Q: What does r2SCAN meta-GGA give for ordered CaGa0.5Al1.5 (space group #166)?
A: The ε2^inter(0.5 eV) is 67, the ε2^inter(0.75 eV) is 46, the ε2^inter(1 eV) is 28, the ε2^inter(1.25 eV) is 21, the ε2^inter(1.5 eV) is 18 and the ε2^inter(2 eV) is 13.

Task: estimate the r2SCAN meta-GGA result for the calcium nickel silicide Ca3Ni2Si4 (space group #12).
Answer: ε2^inter(0.5 eV) 64, ε2^inter(0.75 eV) 32, ε2^inter(1 eV) 18, ε2^inter(1.25 eV) 19, ε2^inter(1.5 eV) 13 and ε2^inter(2 eV) 11

Q: What does r2SCAN meta-GGA give for Ti6CoGa2 (space group P-62m)?
A: The average Bader charge of Ti is 0.96 e, the average Bader charge of Co is -2.30 e and the average Bader charge of Ga is -1.73 e.

Task: estimate the DFT (PBEsol) result for ordered SrSe0.75Te0.25 (space group #139).
Answer: hole conductivity effective mass (directional harmonic mean) 0.381 mₑ, isotropic shear modulus μ (Hill approximation) 26.87 GPa, polycrystalline Young's modulus (Hill) 66.53 GPa, elastic constant C11 99.54 GPa and elastic constant C12 13.13 GPa

Task: estimate the r2SCAN shifted to the HSE06 gap result for Ca2Mg(BO3)2 (space group #12).
Answer: n∞ 1.71, electronic contribution to the dielectric constant 2.93, n(589 nm) 1.73, Δn (long-wavelength limit) 0.076, 589 nm birefringence 0.079 and Abbe value 66

Q: What does r2SCAN meta-GGA give for the niobium vanadium nickel phosphide NbV4Ni4P4 (space group #87)?
A: The average atomic basin volume of niobium from Bader analysis is 14.3 Å³, the average atomic basin volume of vanadium from Bader analysis is 10.0 Å³, the average atomic basin volume of nickel from Bader analysis is 10.6 Å³ and the average atomic basin volume of phosphorus from Bader analysis is 15.1 Å³.

Q: What does r2SCAN meta-GGA give for the plutonium tantalum oxide PuTaO4 (space group #13)?
A: The energy above the convex hull is 5 meV/atom, the cohesive energy of the solid is 7.12 eV atom⁻¹, the density is 10.29 g/cm^3 and the SOC-corrected formation energy is -3.343 eV atom⁻¹.

Q: What does r2SCAN meta-GGA give for CuIn2AsS2(1 0 1) surface (space group #119) (terminated by As over In)?
A: The work function Φ is 5.19 eV.

Q: What does rev-vdW-DF2 give for WHfS4 (space group P-6m2) (on the lattice of WMoS4)?
A: The average DOS within approximately ±0.2 eV of the Fermi level is 0.167 states/eV per atom, the isotropic shear modulus μ (Hill approximation) is 23.32 GPa, the polycrystalline Young's modulus (Hill) is 63.21 GPa, the elastic constant C11 is 207.0 GPa, the elastic constant C12 is 108.0 GPa and the elastic constant C13 is 22.00 GPa.

Q: What does HSE06 hybrid DFT give for Rh2Te2O6(TeO3) (space group #9)?
A: The calculated band gap is 2.08 eV.

Q: What does MS2 give for dhcp La (space group P63/mmc)?
A: The elastic constant C33 is 52.9 GPa, the elastic constant C44 is 14.2 GPa and the elastic constant C66 is 15.1 GPa.

Task: estimate the r2SCAN meta-GGA result for the bismuth oxide Bi2O3 (space group #114).
Answer: density 8.91 g/cm^3, energy above the convex hull of competing phases 8 meV/atom and cohesive energy of the solid 3.89 eV atom⁻¹
When Bi2O3 (P-421c) is measured, the density is 9.17 g/cm³ (β, metastable phase). When Bi2O3 (P21/c) is measured, the cohesive energy is 1735.6 kJ/mol, or 3.5977 eV per atom (298 K, enthalpy of atomisation at 298.15 K).

Task: estimate the r2SCAN meta-GGA result for Ho2RuPt (space group Fm-3m).
Answer: shear modulus G 36 GPa and Young's modulus E 99 GPa

Task: estimate the r2SCAN meta-GGA result for intermetallic SrMgPdGa2 (space group #44).
Answer: width of the hyperbolic region 0.00 eV and absorptive part ε2 of the interband dielectric function averaged from 800 to 2500 nm 31

Q: What does r2SCAN+rVV10 give for the neutral O self-interstitial (O_i) in lead zirconium oxide PbZrO3 (space group #74) (30-atom supercell, referenced to the pure elements)?
A: The E_f is 2.71 eV.

Task: estimate the DFT (PBEsol) result for a (11-20)-oriented surface of rubidium lithium ruthenium fluoride RbLiRuF6 (space group #149) (film 7.9 angstroms in thickness).
Answer: surface electron affinity 6.01 eV